Simulation summary

monoclinic KTaI6 in C2/m; MGGAC (remark: doubtful); m_e* 1.03 m₀
rhombohedral C4F6 in R-3m, at 3 gigapascals; r²SCAN+D3(BJ) (remark: doubtful); m_e* 3.97 m₀
kesterite-type copper zinc tin sulfide, at 8 gigapascals; PBEsol; m_e* 0.08 m₀
NiTi(PO4)2 in P21/m; r²SCAN+U; m_e* 13.00 m₀
C11H19Cl2NO3RuS2 in P-1; r²SCAN+rVV10; m_e* 11.00 m₀
orthorhombic BaIn2Sb4 in Pnma; r²SCAN+rVV10; m_e* 0.22 m₀
orthorhombic Sr2InAlTe5 in Cmc2_1; r²SCAN+rVV10; m_e* 0.79 m₀
monoclinic MgPtCl6 in C2/m; r²SCAN+rVV10; m_e* 2.10 m₀
rhombohedral KSmS2 in R-3m; r²SCAN+rVV10; m_e* 0.55 m₀
monoclinic Rb2LaCeS4 in P2/m; r²SCAN+rVV10; m_e* 2.40 m₀
tetragonal GdDyCu2O2Se2 in P4mm; r2SCAN; m_e* 0.29 m₀
trigonal NaLiHfF6 in P-31c; r2SCAN; m_e* 7.40 m₀
cubic Rb2TlCrF6 in Fm-3m; r²SCAN+U; m_e* 11.00 m₀
monoclinic C4H4N8O2 in P2_1/c; r2SCAN; m_e* 5.29 m₀
tetragonal LiBeP in P4/nmm; r2SCAN; m_e* 0.34 m₀
cubic Rb2SF6 in Fm-3m; r2SCAN; m_e* 1.70 m₀